Task: estimate the r2SCAN result for RbNaAl2Si2 (P4mm).
Answer: width of hyperbolic range 0.21 eV and mean interband ε2 from 800 to 2500 nm 2.2